Calculated properties

We ran r2SCAN on TaCoIrZn in F-43m, #216 and found that its ⟨μ_spin(Co)⟩ including induced moments is 1.25 μB.
We ran r2SCAN on chromium aluminum carbide (Cr₂AlC) in R3m, #160 and found that its average volume per atom is 11.2 Å³ per atom.